crystal	space group	functional	plasma frequency [eV]	rms Fermi velocity [×10⁵ m/s]	resistivity times mean free path [×10⁻¹⁶ Ω m²]	lowest plasma frequency [eV]	highest plasma frequency [eV]	resistivity times mean free path along best axis [×10⁻¹⁶ Ω m²]
Mg₁₄AgSn	P4/mmm	DFT (r2SCAN)	5.99	8.84	12.7	5.95	6.08	12.5